r2SCAN gives strontium yttrium aluminum carbide (SrY2Al8C8) [P2/m, #10] a total spin moment of 0.00 μB per formula unit.
r2SCAN+rVV10 predicts that copper manganese tin telluride (Cu2MnSnTe4) [I-42m, #121] has a total spin moment per formula unit of 0.00 μB.
r2SCAN predicts that indium gallium bromide (InGaBr4) [P2/c, #13] has a net moment of 0.00 μB/formula unit.
r2SCAN+U predicts that copper molybdenum oxide (Cu2MoO5) [C2/m, #12] (remark: the magnetic order is undecided) has a net moment of 1.00 μB/formula unit.